Simulation summary

Q: What does r²SCAN+rVV10 give for tetragonal AgNaKSbS4 (I-4)?
A: The compression modulus is 30 GPa.

Task: estimate the HSE06 result for triclinic V2Mg2O7 (01-1) (outermost layer O, subsurface O, from the bulk band edges).
Answer: surface electron affinity 5.0 eV

Task: estimate the r²SCAN + spin-orbit coupling result for cubic AlNiFeMn (F-43m).
Answer: magnetic polarization J (spin only) 0.90 T

Task: estimate the r2SCAN result for tetragonal NiSmSb2 (P4/nmm).
Answer: hyperbolic bandwidth 0.00 eV and average interband contribution to Im(ε) in the 800–2500 nm range 38

Q: What does r2SCAN give for monoclinic Ga4Zn5Ag2 (C2/m)?
A: The occupation n_4d per Ag atom is 9.8, the E_F-referenced center of mass of the occupied Ag 4d partial DOS is -5.29 eV, the occupation n_3d per Zn atom is 10, the E_F-referenced center of mass of the occupied Zn 3d partial DOS is -7.81 eV, the occupation n_4s per Ga atom is 1.4 and the E_F-referenced center of mass of the occupied Ga 4s partial DOS is -6.13 eV.

Task: estimate the r2SCAN result for monoclinic In3Hf4Sc2N3 (C2/c).
Answer: occupation n_3d per Sc atom 1.8, E_F-referenced center of mass of the occupied Sc 3d partial DOS -2.53 eV, occupation n_5d per Hf atom 2.7, E_F-referenced center of mass of the occupied Hf 5d partial DOS -3.02 eV, occupation n_5s per In atom 1.1 and E_F-referenced center of mass of the occupied In 5s partial DOS -5.78 eV

Task: estimate the PET-MAD-S 1.6 (machine-learned potential) result for Mg2ZnSe2Te (I-4m2) (+1.12% shear strain between [100] and [001]).
Answer: energy relative to the unstrained structure 0.369 meV/atom and shear stress τ 0.341 GPa

Task: estimate the r²SCAN+rVV10 with HSE06 band edges result for Mg on Sc's site in Sc2GeSe4 (Fd-3m) (in the growth that favours it most).
Answer: defect formation energy of the 0 charge state for E_F at the valence band edge 0.31 eV and defect formation energy of the -1 charge state for E_F at the valence band edge 0.33 eV